Simulation summary

Task: estimate the isotropic Eliashberg theory in r2SCAN result for hexagonal Ti3Rh3SiP2 [P-62m] (spin-orbit: if heavy).
Answer: Tc (isotropic Migdal–Eliashberg) 5.9 K

Q: What does isotropic Eliashberg theory in PBEsol give for orthorhombic LiMgCoB6 [Pmma]?
A: The Tc (isotropic Migdal–Eliashberg) is 3.1 K.

Task: estimate the isotropic Eliashberg theory in r2SCAN result for orthorhombic La3Au8Al3 [Immm].
Answer: Tc (isotropic Migdal–Eliashberg) 0.8 K

Task: estimate the isotropic Eliashberg theory in r2SCAN result for tetragonal YZr4Ru5 [P4/mmm].
Answer: Tc (isotropic Migdal–Eliashberg) 0.0 K

Q: What does isotropic Eliashberg theory in PBEsol give for hexagonal Sc3GeN2 [P63/mmc]?
A: The Tc (isotropic Migdal–Eliashberg) is 0.0 K.

Task: estimate the isotropic Eliashberg theory in r2SCAN result for tetragonal Y5S4Br [I4/m].
Answer: Tc (isotropic Migdal–Eliashberg) 6.5 K

Task: estimate the isotropic Eliashberg theory in PBEsol result for hexagonal V5CN4 [P-6m2].
Answer: Tc (isotropic Migdal–Eliashberg) 0.0 K

Task: estimate the isotropic Eliashberg theory in r2SCAN result for orthorhombic ScPt2Si [Cmcm].
Answer: Tc (isotropic Migdal–Eliashberg) 0.0 K